With DFT-r2SCAN, we obtain for Bi1 La1 Zr1 [P4/nmm] a volume of the conventional unit cell of 177.4 Å³ and a number of formula units Z of 2.
Calculations on Ga2 Pt4 Y3 [C2/m] with DFT-r2SCAN yield a volume of the conventional unit cell of 358.0 Å³ and a number of formula units Z of 2.
With rev-vdW-DF2, we obtain for C3 Ge1 Si1 Sn3 [P3m1] a volume of the conventional unit cell (8 atoms) of 137.9 Å³.
With DFT-PBEsol, we obtain for Ba2 Se6 Ti1 Zr1 [P-3m1] a volume of the conventional unit cell (10 atoms) of 259.2 Å³ and a volume per atom of 25.92 Å³.
With SCAN+rVV10, we obtain for Cs1 H2 I1 [Pmmn] a volume of the conventional unit cell (8 atoms) of 241.2 Å³.
With r2SCAN+rVV10, we obtain for C10H19Br2N3 [P21] a volume of the conventional unit cell (Z = 2) of 682.0 Å³.
With DFT-r2SCAN, we obtain for B1 N2 Na2 Rb1 [Immm] a volume of the conventional unit cell of 192.7 Å³ and a number of atoms in the cell of 12.
With DFT-r2SCAN, we obtain for Cu3 Rh1 Ti4 [P4mm] a volume of the conventional unit cell (Z = 1) of 114.9 Å³.
With r2SCAN+rVV10, we obtain for Cs3 Pd4 Sn2 [P-6] a volume of the conventional unit cell of 1057 Å³, a number of atoms in the cell of 27 and a volume per atom of 39.14 Å³.
Calculations on tetragonal BiOI [P4/nmm] with r2SCAN+D3(BJ) yield a volume of the conventional unit cell (6 atoms) of 147.8 Å³.
With DFT-PBEsol, we obtain for Al2 Mn3 Re1 [Amm2] (remark: doubtful: it relaxed to a cell whose proportions differ from the given one's by over 8%) a volume of the conventional unit cell of 144.3 Å³ and a number of formula units Z of 2.
Calculations on Al1 C1 [P63/mmc] with PET-OMAD-S (machine-learned potential) yield a volume of the conventional unit cell (Z = 2) of 45.54 Å³.
With DFT-r2SCAN, we obtain for PtO [P42/mmc] a volume of the conventional unit cell (4 atoms) of 51.52 Å³ and a volume per atom of 12.88 Å³.
Calculations on Br3 Cl1 Hf2 Se4 [P1] with HSE06+D3(BJ) yield a volume of the conventional unit cell of 256.9 Å³, a number of formula units Z of 1 and a volume per atom of 25.69 Å³.
Calculations on GaB2P3 [Imm2] with MS-PBEl yield a volume of the conventional unit cell (12 atoms) of 170.4 Å³.
With PET-MAD-S 1.6 (machine-learned potential), we obtain for Al3 Rh1 [P63/mmc] a volume of the conventional unit cell (8 atoms) of 121.7 Å³ and a volume per atom of 15.21 Å³.
Calculations on Mg4TaNbN6 [C2] with DFT-r2SCAN yield a volume of the conventional unit cell (24 atoms) of 249.6 Å³.
Calculations on B2 Ru1 [Pmmn] with DFT-PBEsol yield a volume of the conventional unit cell (Z = 2) of 53.04 Å³.
With DFT (LDA), we obtain for Ge1 Sb2 Se4 [R3m] a volume of the conventional unit cell (hexagonal axes, Z = 3) of 510.1 Å³.
Calculations on 1T-PdTe2 with LAK yield a volume of the conventional unit cell (3 atoms) of 82.65 Å³.
Calculations on Cd2 Mg1 S1 Se2 [P3m1] with DFT-r2SCAN yield a volume of the conventional unit cell of 127.5 Å³ and a number of atoms in the cell of 6.
Calculations on Ta3W2 [I4/mmm] with DFT-r2SCAN yield a volume of the conventional unit cell (Z = 2) of 170.5 Å³ and a volume per atom of 17.05 Å³.
Calculations on Bi1 Na3 S4 [I-43m] with r2SCANh yield a volume of the conventional unit cell (16 atoms) of 372.9 Å³ and a volume per atom of 23.31 Å³.
Calculations on Ba2 O5 W1 [Pnma] with CHGNet 0.3.0+D3(BJ) (machine-learned potential) yield a volume of the conventional unit cell of 500.7 Å³ and a number of formula units Z of 4.